Calculated properties

formula & space group & system & method & remark & result & lab value \\
\hline
Cr2Mn3Ga & P4/mmm & - & r²SCAN+SOC & - & anisotropy constant K 0.10 MJ/m³; MAE 0.011 meV per magnetic atom; μ₀H_K 0.40 T; κ (magnetic hardness) 0.55; theoretical limit of the magnetic energy product (BH)_max 86 kJ/m³; net spin magnetization 0.66 T & - \\
Ca2Si & Fm-3m & - & DFT-HSE06 & - & calculated min. direct gap 1.06 eV & Ca2Si (Pnma): band gap = 0.9 eV (298 K, from conductivity slope or optical absorption edge, not stated which) \\
TiTa$_6$Mo$_2$ & C2/m & - & DFT-r2SCAN & - & real part of the dielectric function at 633 nm -2.2; imaginary part of the dielectric constant at a wavelength of 633 nm 18 & - \\
Ba$_2$CaCuCr$_2$F$_{14}$ & C2/c & - & r²SCAN+U & - & closest Cu–F contact distance 1.87 Å; closest Cr–F contact distance 1.89 Å; closest Ca–F contact distance 2.26 Å; closest Ba–F contact distance 2.66 Å & - \\
Cd3HgTe4 & P3m1 & (11-20) surface, 9.2 Å film & DFT-r2SCAN & - & surface ionization potential (IP) 5.6 eV & - \\
ScZn$_2$Al & Amm2 & - & DFT-r2SCAN & - & aluminum electric field gradient (V$_{zz}$) 1.75 ×10²¹ V/m²; asymmetry parameter of the electric field gradient at Al 0.19; Al quadrupolar coupling constant C$_Q$ (absolute value) 6.20 MHz; highest Al NQR frequency 1.85 MHz & - \\
Ba$_3$In$_7$Sn$_4$ & C2/m & - & DFT-r2SCAN & - & density of states at the Fermi energy 0.37 per eV per atom & - \\
monoclinic perovskite BiScO$_3$ & - & point defect N$_\text{O}$, 8f site at (0.16, 0.46, 0.37) & r²SCAN with HSE06 band edges & - & emission linewidth at 300 K for electron capture by the 0 charge state 0.55 eV & - \\
CaPd$_4$Ga$_6$ & P$\bar{6}$m2 & point defect Ni$_\text{Pd}$ (9-fold site), substituted fraction x = 1/12 & r²SCAN+rVV10 & - & average DOS within approximately ±0.4 eV of the Fermi level 0.333 states/eV per atom & - \\
CdRh$_2$In & Fm$\bar{3}$m & - & MACE-MPA-0 (machine-learned potential) & without LO-TO splitting & highest optical phonon frequency at Γ 165 cm^-1 & - \\
NbIr & P2$_1$/m & - & DFT-r2SCAN & - & real part of the dielectric function at 633 nm 6.6; imaginary part of the dielectric constant at a wavelength of 633 nm 25 & - \\
ordered SrHf$_{0.5}$Zr$_{0.5}$F$_6$ & C222 & same cell size and shape as Ba$_2$HfZrF$_{12}$ & DFT-HSE06 & - & calculated bandgap 8.6 eV & - \\